Calculations on Pt3Bi2 [R-3m] with PBEsol with the coupling to phonons yield an electronic heat capacity coefficient γel of 6.67 mJ/(mol K²).
With PBEsol with the coupling to phonons, we obtain for AcCaRh4 [F-43m, cubic] an electronic heat capacity coefficient γel of 15.53 mJ/(mol K²).
Calculations on AlB3 [R-3m, rhombohedral] with PBEsol with the coupling to phonons yield an electronic heat capacity coefficient γel of 3.59 mJ/(mol K²).
Calculations on GeLaSi [I4_1md, tetragonal] with PBEsol with the coupling to phonons yield an electronic heat capacity coefficient γel of 6.42 mJ/(mol K²).